[WC] Al5InP2As4 in #156: calculated smallest direct gap = 1.081 eV
[evGW0@r2SCAN] InAlPAs in #25, -0.75% uniaxial strain along [001]: calculated smallest direct gap = 1.749 eV
[HSE] Cs2Sn2Cl5I in #38: calculated smallest direct gap = 1.945 eV
[HSE] Mg2SrO3 in P-3m1: calculated smallest direct gap = 5.149 eV